First-principles data

HISS+SOC predicts that Ra₃BaO₄ (radium barium oxide) (Cmmm, #65) has a unit-cell volume of 359.8 Å³ and a number of atoms in the cell of 16. r2SCAN predicts that the Fe-Pd-Au compound Fe₂Pd₂Au (C2/m, #12) has a unit-cell volume of 145.7 Å³, a number of formula units Z of 2 and a volume per atom of 14.57 Å³. PBEsol predicts that Ag₂TlAsS₄ (I222, #23) has a unit-cell volume of 362.3 Å³, a number of formula units Z of 2 and a volume per atom of 22.64 Å³. rVV10 gives HfSnSe₄ (hafnium tin selenide) (C2/m, #12) a unit-cell volume (12 atoms) of 318.7 Å³. optB88-vdW predicts that the Ru-Al compound RuAl₅ (P6̄2m, #189) has a unit-cell volume (Z = 1) of 90.62 Å³ and a volume per atom of 15.10 Å³. SCAN gives TiCuAl6 (Fm-3m) a unit-cell volume of 482.0 Å³, a number of atoms in the cell of 32 and a volume per atom of 15.06 Å³. HSE06 gives RuSi₂Al₆ (P6̄2m, #189) a unit-cell volume of 142.2 Å³, a number of atoms in the cell of 9 and a volume per atom of 15.80 Å³. PBEsol gives the Fe-Ni-Zn compound FeNiZn₂ (P4/mmm, #123) a unit-cell volume of 47.06 Å³ and a number of atoms in the cell of 4. PBE predicts that AuZn₂Ge₂ (gold zinc germanide) (Ccc2, #37) has a unit-cell volume of 372.8 Å³ and a number of formula units Z of 4. r2SCAN gives Hf₂PdN (hafnium palladium nitride) (R3̄m, #166) a unit-cell volume (hexagonal axes, Z = 3) of 182.6 Å³. PET-OMat-S (machine-learned potential) predicts that GaAl₂PAs₂ (Immm, #71) has a unit-cell volume (12 atoms) of 218.3 Å³. r2SCAN gives the Cr-Mn-Al compound CrMn₄Al₃ (P4/mmm, #123) a unit-cell volume (Z = 1) of 110.0 Å³ and a volume per atom of 13.75 Å³. WC predicts that cubic barium tin oxide has a unit-cell volume (Z = 1) of 71.73 Å³. r2SCAN predicts that K₈Cu₃O₈ (potassium copper oxide) (C2/m, #12) has a unit-cell volume (Z = 2) of 605.7 Å³. r2SCAN gives Na2CoP (P4/nmm) a unit-cell volume of 178.9 Å³ and a number of formula units Z of 2. PBE predicts that ilmenite-type zinc metagermanate (R3̄, #148) has a unit-cell volume (hexagonal axes, 30 atoms) of 310.4 Å³.